First-principles data

[PBEsol] Sc5Ge3 in P63/mcm, no. 193: electrical resistivity due to phonon scattering at 300 K along the least resistive direction = 84.56 uOhm cm, ratio of the largest to the smallest principal resistivity = 1.04, Ziman resistivity ρ_e-ph at T = 77 K = 12.10 uOhm cm, phonon-limited temperature coefficient of resistivity α (300 K) = 0.371 % per K, Drude transport lifetime τ_tr at T = 300 K = 19.3 fs, plasma frequency (PBEsol) = 1.72 eV
[r2SCAN] MAX-phase niobium gallium carbide: electrical resistivity due to phonon scattering at 300 K along the least resistive direction = 18.62 uOhm cm
[PBEsol] MnFeCo6 in P4/mmm, no. 123: electrical resistivity due to phonon scattering at 300 K along the least resistive direction = 6.21 uOhm cm, average phonon-limited current spin polarization = 91 %, unsigned mean current spin polarisation with phonon scattering alone = 91 %, phonon-limited current spin polarization P, maximized over direction = 91 %
[PBEsol] Sc3SiSe2 in Immm, no. 71: electrical resistivity due to phonon scattering at 300 K along the least resistive direction = 16.39 uOhm cm, ratio of the largest to the smallest principal resistivity = 1.26, Ziman resistivity ρ_e-ph at T = 77 K = 2.15 uOhm cm, phonon-limited temperature coefficient of resistivity α (300 K) = 0.386 % per K, Drude transport lifetime τ_tr at T = 300 K = 16.1 fs, plasma frequency (PBEsol) = 4.01 eV
[PBEsol] Sc2TiN2 in Immm: electrical resistivity due to phonon scattering at 300 K along the least resistive direction = 16.98 uOhm cm, ratio of the largest to the smallest principal resistivity = 3.42, Ziman resistivity ρ_e-ph at T = 77 K = 1.30 uOhm cm, phonon-limited temperature coefficient of resistivity α (300 K) = 0.471 % per K, Drude transport lifetime τ_tr at T = 300 K = 12.6 fs, plasma frequency (PBEsol) = 4.06 eV
[r2SCAN] titanium silicocarbide MAX phase, spin-orbit: if heavy: electrical resistivity due to phonon scattering at 300 K along the least resistive direction = 17.20 uOhm cm, ratio of the largest to the smallest principal resistivity = 1.34, r2SCAN Ziman electron-phonon resistivity at 77 K, SOC-corrected where applicable = 1.69 uOhm cm, phonon-limited TCR at 300 K (r2SCAN, including any SOC correction) = 0.440 % per K, Drude momentum relaxation time of electrons at 300 K in r2SCAN, with any spin-orbit coupling correction included = 14.2 fs, ħω_p (r2SCAN, incl. any SOC correction) = 4.28 eV
[PBEsol] Ti5C3As2 in R-3m, no. 166: electrical resistivity due to phonon scattering at 300 K along the least resistive direction = 30.19 uOhm cm, ratio of the largest to the smallest principal resistivity = 1.05, Ziman resistivity ρ_e-ph at T = 77 K = 2.86 uOhm cm, phonon-limited temperature coefficient of resistivity α (300 K) = 0.432 % per K, Drude transport lifetime τ_tr at T = 300 K = 10.1 fs, plasma frequency (PBEsol) = 3.95 eV